First-principles data

β-gallium(III) selenide (010) surface
functional: HSE06, as a correction to r²SCAN+rVV10
surface ionisation potential at the HSE06 level: 5.84 eV
E_vac − E_CBM (HSE06, most stable face): 3.91 eV